Calculated properties

Task: estimate the GGA-PBEsol result for Al4Ni3 (C2/m).
Answer: unit cell volume (Z = 2) 172.9 Å³

Q: What does r²SCAN give for ordered Hf0.5Zr0.5Pd3 (P4/mmm)?
A: The unit cell volume is 254.1 Å³ and the number of atoms in the cell is 16.

Task: estimate the GGA-PBEsol result for Ca2SnGeTe4 (P2/m).
Answer: unit cell volume 241.8 Å³ and number of formula units Z 1

Task: estimate the GGA-PBEsol result for ordered Mg0.75Zn0.25O (Pm-3m).
Answer: unit cell volume 75.66 Å³ and number of atoms in the cell 8

Task: estimate the r²SCAN+rVV10 result for C24H12Cl4FeO10S8 (C2/m).
Answer: unit cell volume (Z = 2) 1586 Å³

Task: estimate the r²SCAN result for Hg2Na (P6/mmm).
Answer: unit cell volume 72.87 Å³, number of atoms in the cell 3 and volume per atom 24.29 Å³

Task: estimate the PET-OMAD-S (machine-learned potential) result for delafossite CuAlO2 (R-3m).
Answer: unit cell volume (hexagonal axes) 119.0 Å³, number of atoms in the cell 12 and volume per atom 9.920 Å³

Task: estimate the PET-OMat-S (machine-learned potential) result for Ti5Ru3 (P4/mmm).
Answer: unit cell volume (Z = 1) 121.0 Å³

Task: estimate the PET-OMat-S (machine-learned potential) result for NiPdCo2 (Pmmm).
Answer: unit cell volume 48.44 Å³ and number of atoms in the cell 4

Q: What does r²SCANh give for AlZnLi3S4 (C2221)?
A: The unit cell volume is 668.2 Å³ and the number of formula units Z is 4.

Task: estimate the r²SCAN result for Rh2MnO4 (Fd-3m).
Answer: unit cell volume 639.0 Å³ and number of atoms in the cell 56

Q: What does r²SCAN give for Al12AgY4 (Im-3m)?
A: The unit cell volume (Z = 2) is 653.1 Å³.